Calculated properties

Calculations on the 193Ir Mössbauer resonance in La6IrAg2 (P21/c, No. 14) with DFT (r2SCAN) yield an isomer shift at Ir nuclei with respect to a metallic Ir absorber of 3.94 mm/s.

With DFT (r2SCAN), we obtain for Zr3PtO (Cmcm, No. 63) a perceptual lightness L* of 80, a CIE a* of -2, a CIE b* of 3 and a chroma (C*ab) of 3.

With r2SCAN+rVV10, we obtain for Cs4KTl3Br8 (R-3m) an E_hull of 43 meV per atom, a cohesive energy Ec of 3.03 eV atom⁻¹, a density of 4.62 g/cm^3 and a formation energy with SOC of -1.559 eV atom⁻¹.

With DFT (r2SCAN), we obtain for Ta8BP3 (P422) an electronic DOS in a window of about ±0.4 eV centered on the Fermi energy of 0.492 states/eV per atom.

With hybrid DFT (HSE06), we obtain for CrPaSiO6 (P-31c, No. 163) a largest absolute integrated magnetization in any Cr atomic sphere of 2.53 μ_B.

Calculations on Pd4Pt5 (I4/mmm, No. 139) with DFT (PBEsol) yield a C33 of 314.4 GPa, a C44 of 86.15 GPa, a highest Γ-point phonon frequency of the simulation cell of 205.9 cm^-1, a ν_VRH of 0.378, a longitudinal sound velocity vl (polycrystalline) of 4.414 km s⁻¹ and a speed of sound (shear waves, polycrystal) of 1.953 km s⁻¹.

Calculations on In2SbP (I-42d, No. 122) with r2SCAN+rVV10 yield a net magnetization of 0.00 μB/atom.

Calculations on C8H6N4O8 (P21/c) with hybrid DFT (HSE06) yield a calculated minimum direct band gap of 4.86 eV and a calculated band gap in the presence of spin-orbit coupling of 4.84 eV.

With r2SCAN+rVV10 shifted to the HSE06 gap, we obtain for AgAlSiTe4 (I-4, No. 82) a long-wavelength index of refraction of 2.90, a high-frequency dielectric constant ε∞ of 8.40, a real part of the complex refractive index at 589 nm of 3.31, a long-wavelength birefringence of 0.003, a birefringence (λ = 589 nm) of 0.003 and an energy at which direct absorption first reaches 1 per micrometre of 2.50 eV.

With DFT (r2SCAN), we obtain for VRh (P2/m, No. 10) ((001) biaxial strain, ε = -1%) a min. optical phonon freq. at Γ (imag. as negative) of 120.0 cm^-1.

Calculations on Mg_Si in melt-quenched amorphous SiO2 with hybrid DFT (HSE06) (remark: this method missed its lab check; a learned potential made the glass; HSE06 spreads holes too much in silica) yield a standard deviation of the vertical -1 → 0 trap level above the valence band edge, taken over sites of 0.11 eV, a standard deviation of the vertical -1 → -2 trap level above the valence band edge, taken over sites of 0.48 eV and a standard deviation of the vertical -2 → -1 trap level above the valence band edge, taken over sites of 0.18 eV.

With r2SCAN+rVV10, we obtain for tolbachite (CuCl2) (C2/m) (at 300 K) an ω at 50% κph accumulation (100 nm grains) of 78 cm^-1 and an ω at 90% κph accumulation (100 nm grains) of 153 cm^-1.

With r2SCAN+U shifted to the HSE06 gap, we obtain for CeCm(PO4)2 (I-4m2) an energy at which direct absorption first reaches 1 per micrometre of 4.90 eV, a calculated blueshift of the absorption onset from the bandgap of 0.37 eV, an energy at which direct absorption first reaches 10 per micrometre of 7.90 eV, a coefficient of direct absorption for 589 nm light of 0.00 per μm and an ideal solar cell efficiency for a 0.5 μm thick absorber with direct absorption only of 0.0 %.

Calculations on Zn2PBr (I-42d) with DFT (r2SCAN) yield a C44 of 24.61 GPa, a ν_VRH of 0.323, a longitudinal sound velocity vl (polycrystalline) of 4.141 km s⁻¹, a speed of sound (shear waves, polycrystal) of 2.117 km s⁻¹ and a θD from elastic constants of 247.0 K.

With DFT (r2SCAN), we obtain for FrLuTe2 (P63/mmc, No. 194) a CBM effective mass of 0.44 mₑ.

Calculations on CdInPS (R3m, No. 160) with DFT (r2SCAN) yield a NLO coefficient d_powder of 30.2 pm/V, a maximum SHG coefficient d for parallel pump and harmonic polarizations of 41.7 pm/V and a nonlinear optical Miller delta δM of 0.115 pm/V.

Calculations on BaTaO3 (Pm-3m, No. 221) with DFT (r2SCAN) yield a C11 of 375 GPa, a C12 of 107 GPa and a C44 of 82.2 GPa.

Calculations on SrBi2SnO6 (R3, No. 146) with DFT (PBEsol) yield a mean clamped-ion dielectric constant of 5.693, an orientationally averaged refractive index in the long-wavelength limit of 2.386 and a birefringence Δn (ne − no) of -0.087.

Calculations on Ca2ZrSnO6 (R3, No. 146) (at 300 kelvin) with DFT (r2SCAN) yield an a-axis phonon thermal conductivity κph of 7.9 W/mK, a κph ∥ b of 7.9 W/mK and a c-axis lattice thermal conductivity of 7.2 W/mK.

Calculations on LaPt2Al4Si (P4/nmm) with DFT (r2SCAN) yield a total DOS at the Fermi energy calculated with SOC of 0.38 per eV per atom and a cohesive energy with SOC of 5.17 eV atom⁻¹.

With DFT (r2SCAN), we obtain for FeCo14Ge (P4/mmm) an avg. Bader charge (Fe) of 0.29 e, an avg. Bader charge (Co) of -0.01 e and an avg. Bader charge (Ge) of -0.09 e.

With r2SCAN with HSE06 band edges, we obtain for V on Pb's site in K2Pb(SO4)2 (R-3m) (in the growth that favours it most) (remark: further charges may be stable) a formation energy (EF = Eg/2) of 1.47 eV.

With DFT (r2SCAN), we obtain for Sr5Au2O8 (I4/mmm) (at 300 K) a phonon frequency below which 50% of the heat is carried of 51 cm^-1 and a phonon frequency below which 90% of the heat is carried of 198 cm^-1.

With DFT (r2SCAN), we obtain for lutetium nickelate perovskite(010) surface (P21/c, No. 14) (outermost layer 2 O, subsurface Lu) a calculated electronic band gap of the surface of 0.00 eV.

Calculations on Va_Al in Ag2Al2Se3S (C2, No. 5) with hybrid DFT (HSE06) yield a (-2/-3) CTL above the VBM of 1.62 eV and a (-2/-3) CTL below the CBM of 0.88 eV.

With DFT (r2SCAN), we obtain for LiSi2B (P42/nmc) a Bader volume averaged over Li sites of 3.3 Å³, a Bader volume averaged over Si sites of 15.2 Å³ and a Bader volume averaged over B sites of 17.6 Å³.

Calculations on Re(0001) on ZnTiO3(0001) (ilmenite structure) with r2SCAN+rVV10 (remark: this method failed a lab check: a work of adhesion's change between two substrates) yield a separation work of 1.34 J/m², a work of adhesion (capped at twice the metal surface energy) of 1.34 J/m² and a contact angle of 126 degrees.

With DFT (r2SCAN), we obtain for Zr3GeO8 (I-42m, No. 121) a percentage change in lattice constant a for a volume change of 1% of 0.28 and a percent expansion of the c axis for 1% volume expansion of 0.45.

With revPBE, we obtain for wurtzite AlN (P63mc) a high-frequency dielectric constant ε∞ of 4.57. In experiments on AlN (P63mc), the electronic permittivity is 4.6.

With DFT (r2SCAN), we obtain for MnTi4N5 (I4/m, No. 87) a G of 175 GPa, an elastic modulus of 432 GPa, a Poisson's ratio of 0.23, a density of 5.51 g/cm^3, an inverse volume compressibility of 267 GPa and a universal anisotropy factor AU of 0.04.

With DFT (r2SCAN), we obtain for Sc2Pt2Bi (P4/mbm) a reflectivity for light of wavelength 450 nm of 53 %, a reflectivity for light of wavelength 550 nm of 60 %, a reflectivity for light of wavelength 633 nm of 66 % and a reflectivity for light of wavelength 650 nm of 67 %.

Calculations on WO2F (Pc) with r2SCAN+U shifted to the HSE06 gap yield a long-wavelength index of refraction of 3.69, a high-frequency dielectric constant ε∞ of 13.6, a real part of the complex refractive index at 589 nm of 1.20, a long-wavelength birefringence of 1.613, a birefringence (λ = 589 nm) of 0.748 and an energy at which direct absorption first reaches 1 per micrometre of 0.57 eV.